First-principles data

We ran r2SCAN+U on VAlO$_{4}$ (F-43m, no. 216) (nonmagnetic calculation) and found that its calculated direct band gap is 3.96 eV.